Calculated properties

[r2SCAN] skutterudite CoAs3 (Im-3): mean κ_lat at 300 K with no phonon–isotope scattering (r2SCAN phonon BTE) = 23.49 W/(m K), Γ_4ph/Γ_total of heat-carrying phonons at 300 K (r2SCAN, BTE) = 4 %
[PBEsol] LuTbCF2 (P3m1): density ρ = 9.08 g cm⁻³
[PBE] TaBeB (P63/mmc): shear modulus of elasticity = 226.5 GPa, Young's modulus E = 519 GPa
[r2SCAN] LiV3Zn2B4 (Pmmm): density ρ = 5.49 g cm⁻³, decomposition energy (negative if stable) = 120 meV per atom, E_coh = 4.88 eV/atom, N(EF) = 0.42 per eV per atom